Gd2Cl3 in C2/m was studied in r2SCAN+rVV10, where its effective mass of electrons equals 4.30 mₑ. Within HSE06, interstitial H in Cu2HgGeTe2Se2 in C2 is found to have a (+1/0) level relative to the valence band maximum of 0.42 eV and a donor ionization energy (+1/0) of 0.00 eV. Within r2SCAN, PdTiHf in I4mm is found to have an imaginary dielectric function ε_2 (interband only) at 0.5 eV of 30, an imaginary dielectric function ε_2 (interband only) at 0.75 eV of 37, an imaginary dielectric function ε_2 (interband only) at 1 eV of 34, an imaginary dielectric function ε_2 (interband only) at 1.25 eV of 31, an imaginary dielectric function ε_2 (interband only) at 1.5 eV of 37 and an imaginary dielectric function ε_2 (interband only) at 2 eV of 23. Ag10TiHf in I4/mmm (+1% uniaxial strain along [001]) was studied in HSE06, where its mean atomic volume equals 18 Å³ per atom. Within PBEsol, CuNiSr2Sb2 in P-6m2 is found to have a lowest zone-centre optic mode frequency (negative when imaginary) of 63.23 1/cm. Within r2SCAN, Na2PtH6 in Fm-3m is found to have an electronic part of the relative permittivity (ε_el) of 3.13, an ionic dielectric constant ε_ion of 3.52, a refractive index n of 1.77, an optical anisotropy Δn of 0.000, a sub-bandgap reflectance of 0.077 and an electronic dipole polarizability of 9.50 Å³ per formula unit. Within r2SCAN+rVV10 with HSE06 band edges, F on Se's site in InAsSe3 in C2/m (site 4i at 0.32 0 0.41, in the growth that favours it most) is found to have a defect formation energy at the valence band maximum (q = +1) of -0.29 eV, a defect formation energy at the valence band maximum (q = 0) of 0.54 eV and a defect formation energy at the valence band maximum (q = -1) of 1.43 eV. Al3Cu3Ir2 in P3m1 (+1.5% biaxial strain in the (0001) plane, other dimensions held) was studied in LDA, where its density of states N(E) averaged over approximately E_F ± 0.2 eV equals 0.310 states/eV per atom.